DFT results

When V3NiP4 [Pm] is calculated with DFT-r2SCAN (remark: metallic, and in good metals electrons carry most of the heat), the B/G ratio is 1.25, the longitudinal wave speed c_L is 7.11 km/s, the shear wave velocity is 4.43 km/s, the mean sound velocity v_m is 4.88 km/s, the Debye temperature is 614 K and the κ_ph,min is 1.6 W/(m K).
We ran DFT-r2SCAN on Y₃MoB₇ [No. 63] (remark: metallic, and in good metals electrons carry most of the heat) and found that its B/G ratio is 1.14, its longitudinal wave speed c_L is 8.22 km/s, its shear wave velocity is 5.23 km/s, its mean sound velocity v_m is 5.75 km/s, its Debye temperature is 748 K and its κ_ph,min is 2.0 W/(m K).